DFT (r2SCAN) run on Be5Pd (space group F-43m) finished: electron count per formula unit in the interstitial region = 3.94
r2SCAN+rVV10 run on Ba4O3 (space group P-43m) finished: electron count per formula unit in the interstitial region = 0.29
DFT (r2SCAN) run on Sr6SnSi2 (space group Immm) finished: electron count per formula unit in the interstitial region = 0.78
DFT (r2SCAN) run on Be2WTa2 (space group P4/mbm) finished: electron count per formula unit in the interstitial region = 0.81
DFT (r2SCAN) run on MgSr6Si2 (space group Immm) finished: electron count per formula unit in the interstitial region = 0.67
DFT (r2SCAN) run on Al2Ca5N4 (space group Cmce) finished: electron count per formula unit in the interstitial region = 0.41
DFT (r2SCAN) run on BiCo6La12 (space group Im-3) finished: electron count per formula unit in the interstitial region = 0.62
DFT (r2SCAN) run on La6Au2N (space group P21/c) finished: electron count per formula unit in the interstitial region = 0.22